Simulation summary

r2SCAN with spin–orbit coupling run on Sn₂Ru₃Nb₂ (R3m) (remark: The undoped crystal's own electrons and holes change the coefficient by 10 μV/K or more up to 10¹⁸ per cm³ at 300 K, up to 10¹⁹ at 600 K and up to 10²⁰ at 900 K, and the second set's often at heavier doping and lower temperature too. Those values, of which some even have their sign reversed, hang on the gap, and on giving electrons and holes the same relaxation time. HSE06 gives these bands a gap of 0.69 eV) finished: intrinsic a-axis conductivity normalised by the relaxation time τ at 300 K = 0.015 ×10¹⁸ per Ω m s, intrinsic a-axis conductivity normalised by the relaxation time τ at 600 K = 0.62 ×10¹⁸ per Ω m s, intrinsic a-axis conductivity normalised by the relaxation time τ at 900 K = 2.6 ×10¹⁸ per Ω m s, conductivity-to-relaxation-time ratio (undoped, c direction, 300 K) = 0.022 ×10¹⁸ per Ω m s, conductivity-to-relaxation-time ratio (undoped, c direction, 600 K) = 0.74 ×10¹⁸ per Ω m s, conductivity-to-relaxation-time ratio (undoped, c direction, 900 K) = 3.0 ×10¹⁸ per Ω m s
HSE06 with spin–orbit coupling run on In₂SrBa₂As₄ (C2/m) finished: intrinsic σ/τ along the most conductive axis at 600 K = 0.010 ×10¹⁸ per Ω m s, intrinsic σ/τ along the most conductive axis at 900 K = 0.21 ×10¹⁸ per Ω m s, undoped electrical conductivity over relaxation time along the second principal axis at 600 K = 0.0058 ×10¹⁸ per Ω m s, undoped electrical conductivity over relaxation time along the second principal axis at 900 K = 0.11 ×10¹⁸ per Ω m s, undoped electrical conductivity normalised by relaxation time τ (third principal axis, 600 K) = 0.0020 ×10¹⁸ per Ω m s, undoped electrical conductivity normalised by relaxation time τ (third principal axis, 900 K) = 0.033 ×10¹⁸ per Ω m s
r2SCAN with spin–orbit coupling run on SnCu₂BaS₄ (C2) (remark: The undoped crystal's own electrons and holes change the coefficient by 10 μV/K or more up to 10¹⁸ per cm³ at 900 K, and the second set's often at heavier doping and lower temperature too. Those values hang on the gap, and on giving electrons and holes the same relaxation time. r2SCAN usually makes a gap too narrow. HSE06 gives these bands a gap of 2.13 eV) finished: intrinsic σ/τ along the most conductive axis at 900 K = 0.0075 ×10¹⁸ per Ω m s, undoped electrical conductivity over relaxation time along the second principal axis at 900 K = 0.0057 ×10¹⁸ per Ω m s, undoped electrical conductivity normalised by relaxation time τ (third principal axis, 900 K) = 0.0029 ×10¹⁸ per Ω m s
HSE06 with spin–orbit coupling run on Bi₂Sr₂O₂Se₃ (C2/m) finished: intrinsic σ/τ along the most conductive axis at 600 K = 8e-05 ×10¹⁸ per Ω m s, intrinsic σ/τ along the most conductive axis at 900 K = 0.0086 ×10¹⁸ per Ω m s, undoped electrical conductivity over relaxation time along the second principal axis at 600 K = 5.4e-05 ×10¹⁸ per Ω m s, undoped electrical conductivity over relaxation time along the second principal axis at 900 K = 0.0054 ×10¹⁸ per Ω m s, undoped electrical conductivity normalised by relaxation time τ (third principal axis, 600 K) = 8.4e-06 ×10¹⁸ per Ω m s, undoped electrical conductivity normalised by relaxation time τ (third principal axis, 900 K) = 0.00089 ×10¹⁸ per Ω m s
HSE06 with spin–orbit coupling run on Ge₃TeSe₂ (P3m1) finished: intrinsic a-axis conductivity normalised by the relaxation time τ at 300 K = 8.9e-05 ×10¹⁸ per Ω m s, intrinsic a-axis conductivity normalised by the relaxation time τ at 600 K = 0.047 ×10¹⁸ per Ω m s, intrinsic a-axis conductivity normalised by the relaxation time τ at 900 K = 0.50 ×10¹⁸ per Ω m s, conductivity-to-relaxation-time ratio (undoped, c direction, 300 K) = 9.9e-05 ×10¹⁸ per Ω m s, conductivity-to-relaxation-time ratio (undoped, c direction, 600 K) = 0.051 ×10¹⁸ per Ω m s, conductivity-to-relaxation-time ratio (undoped, c direction, 900 K) = 0.52 ×10¹⁸ per Ω m s
HSE06 with spin–orbit coupling run on SnHgS (P3m1) finished: intrinsic a-axis conductivity normalised by the relaxation time τ at 300 K = 2.5e-05 ×10¹⁸ per Ω m s, intrinsic a-axis conductivity normalised by the relaxation time τ at 600 K = 0.025 ×10¹⁸ per Ω m s, intrinsic a-axis conductivity normalised by the relaxation time τ at 900 K = 0.31 ×10¹⁸ per Ω m s, conductivity-to-relaxation-time ratio (undoped, c direction, 300 K) = 6.7e-05 ×10¹⁸ per Ω m s, conductivity-to-relaxation-time ratio (undoped, c direction, 600 K) = 0.062 ×10¹⁸ per Ω m s, conductivity-to-relaxation-time ratio (undoped, c direction, 900 K) = 0.75 ×10¹⁸ per Ω m s
r2SCAN with spin–orbit coupling run on CdLaCsTe₃ (Cmcm) finished: intrinsic a-axis conductivity normalised by the relaxation time τ at 900 K = 7.9e-05 ×10¹⁸ per Ω m s, conductivity-to-relaxation-time ratio (undoped, b direction, 900 K) = 1.4e-05 ×10¹⁸ per Ω m s, conductivity-to-relaxation-time ratio (undoped, c direction, 900 K) = 2.2e-05 ×10¹⁸ per Ω m s
r2SCAN with spin–orbit coupling run on BiS₂ (C2/m) (remark: The undoped crystal's own electrons and holes change the coefficient by 10 μV/K or more up to 10¹⁸ per cm³ at 900 K, and the second set's often at heavier doping and lower temperature too. Those values hang on the gap, and on giving electrons and holes the same relaxation time. r2SCAN usually makes a gap too narrow. HSE06 gives these bands a gap of 1.47 eV) finished: intrinsic conductivity per unit relaxation time (σ/τ) at T = 600 K = 0.00046 ×10¹⁸ per Ω m s, intrinsic conductivity per unit relaxation time (σ/τ) at T = 900 K = 0.027 ×10¹⁸ per Ω m s
r2SCAN with spin–orbit coupling run on AlGaZnTe₃Se (P1) finished: intrinsic conductivity per unit relaxation time (σ/τ) at T = 900 K = 0.00042 ×10¹⁸ per Ω m s
HSE06 with spin–orbit coupling run on Ge5Te4Se (C2/m) finished: intrinsic σ/τ along the most conductive axis at 600 K = 0.61 ×10¹⁸ per Ω m s, intrinsic σ/τ along the most conductive axis at 900 K = 3.5 ×10¹⁸ per Ω m s
HSE06 with spin–orbit coupling run on In₂AuAgO₄ (P6̄m2) finished: intrinsic conductivity per unit relaxation time (σ/τ) at T = 600 K = 0.040 ×10¹⁸ per Ω m s, intrinsic conductivity per unit relaxation time (σ/τ) at T = 900 K = 0.43 ×10¹⁸ per Ω m s
r2SCAN with spin–orbit coupling run on ZrAl3-type InPd₃ (I4/mmm) (remark: The undoped crystal's own electrons and holes change the coefficient by 10 μV/K or more up to 10²¹ per cm³ at 300 K, up to 10²¹ at 600 K and up to 10²¹ at 900 K, and the second set's often at heavier doping and lower temperature too. Those values, of which some even have their sign reversed, hang on the overlap, and on giving electrons and holes the same relaxation time) finished: intrinsic a-axis conductivity normalised by the relaxation time τ at 300 K = 220 ×10¹⁸ per Ω m s, intrinsic a-axis conductivity normalised by the relaxation time τ at 600 K = 210 ×10¹⁸ per Ω m s, intrinsic a-axis conductivity normalised by the relaxation time τ at 900 K = 220 ×10¹⁸ per Ω m s, conductivity-to-relaxation-time ratio (undoped, c direction, 300 K) = 180 ×10¹⁸ per Ω m s, conductivity-to-relaxation-time ratio (undoped, c direction, 600 K) = 170 ×10¹⁸ per Ω m s, conductivity-to-relaxation-time ratio (undoped, c direction, 900 K) = 180 ×10¹⁸ per Ω m s